Simulation summary

| crystal | space group | system | functional | result |
|---|---|---|---|---|
| RhCo2Ni | I4/mmm | (100) surface, 5.4 Å film | PBEsol+DMFT | electronic specific heat coefficient 111.84 mJ/(mol K²) |
| Pb2AsAt | R-3m | - | r2SCAN+rVV10 | energy above the ground-state hull 0.0 meV/atom; total DOS at the Fermi energy 0.05 per eV per atom; Sommerfeld parameter γ from the bare DOS at E_F 0.44 mJ/(mol K²); mass per unit volume 8.70 g/cm3; E_form (SOC) -0.203 eV per atom |